Simulation summary

ordered In₀.₂₅Ga₀.₇₅Te₀.₅S₀.₅ [Pm, no. 6] by DFT (r2SCAN) (remark: doubtful: it includes the strain energy of another functional's geometry) -> ΔE_mix vs. R3m Ga₂TeS and R3m In₂TeS 45.65 meV atom⁻¹